{"formula": "Pb2CrVO6", "sg": "P21/m", "xc": "r²SCAN+U", "volume of the conventional unit cell [Å³]": 278.8, "number of atoms in the cell": 20}
{"formula": "WCs2OBrCl4", "sg": "I4mm, no. 107", "xc": "PET-MAD-S 1.6 (machine-learned potential)", "volume of the conventional unit cell [Å³]": 559.8, "number of atoms in the cell": 18}
{"formula": "cobalt trifluoride", "sg": "I4_1/a, no. 88", "xc": "r²SCAN+U", "volume of the conventional unit cell (Z = 8) [Å³]": 531.5}
{"formula": "NaCl-type neodymium bismuthide", "xc": "r²SCAN+rVV10", "volume of the conventional unit cell [Å³]": 271.7, "number of atoms in the cell": 8}
{"formula": "C3Si7", "sg": "Imm2, no. 44", "xc": "GFN1-xTB (tight binding)", "remark": "doubtful: it relaxed to a cell whose proportions differ from the given one's by over 8%", "volume of the conventional unit cell (Z = 2) [Å³]": 299.3, "volume per atom [Å³]": 14.96}
{"formula": "Zn3Tb", "sg": "Pnma, no. 62", "xc": "DFT (PBEsol)", "volume of the conventional unit cell (16 atoms) [Å³]": 280.8}
{"formula": "Sn4RhRu", "sg": "I422, no. 97", "xc": "TM", "volume of the conventional unit cell (Z = 2) [Å³]": 231.0}
{"formula": "spinel cadmium chromium selenide", "sg": "Fd-3m, no. 227", "xc": "PBEsol+U", "volume of the conventional unit cell (Z = 8) [Å³]": 1262}
{"formula": "SnCd2S4", "sg": "I-42m, no. 121", "xc": "PET-MAD-S 1.6 (machine-learned potential)", "volume of the conventional unit cell (14 atoms) [Å³]": 375.0}
{"formula": "CuYOSe", "sg": "P4/nmm, no. 129", "xc": "DFT-LDA", "volume of the conventional unit cell (Z = 2) [Å³]": 122.2}
{"formula": "Mg2Sr3P4", "sg": "C2/m, no. 12", "xc": "DFT (PBEsol)", "volume of the conventional unit cell (Z = 2) [Å³]": 429.4}
{"formula": "Ru2W3Ta", "sg": "Cmm2, no. 35", "xc": "DFT-LDA", "volume of the conventional unit cell (12 atoms) [Å³]": 180.4}